Computed values

| compound | symmetry | theory | result |
|---|---|---|---|
| Pb3Sn2HgTe6 | C2/m | DFT-PBEsol | unit cell volume (Z = 2) 755.9 Å³ |
| Mg3ZnAg2 | P4/mmm | r2SCAN+SOC | unit cell volume 106.7 Å³; number of formula units Z 1 |